{"formula": "amorphous Co69B31 alloy", "xc": "r2SCAN meta-GGA", "remark": "a learned potential made the glass; this method failed its lab check", "phonon contribution to the thermal conductivity at room temperature [W/mK]": 0.92}
{"formula": "amorphous Co78Ta11C6Mo5", "xc": "r2SCAN meta-GGA", "remark": "a learned potential made the glass; this method failed its lab check", "phonon contribution to the thermal conductivity at room temperature [W/mK]": 0.74}
{"formula": "amorphous Co50Fe21Zr17Nb12 alloy", "xc": "r2SCAN meta-GGA", "remark": "a learned potential made the glass; this method failed its lab check", "phonon contribution to the thermal conductivity at room temperature [W/mK]": 0.75}
{"formula": "amorphous Co65B25Fe5P5", "xc": "r2SCAN meta-GGA", "remark": "a learned potential made the glass; this method failed its lab check", "phonon contribution to the thermal conductivity at room temperature [W/mK]": 0.91}
{"formula": "amorphous Fe65Ta10B25 alloy", "xc": "r2SCAN meta-GGA", "remark": "a learned potential made the glass; this method failed its lab check", "phonon contribution to the thermal conductivity at room temperature [W/mK]": 0.69}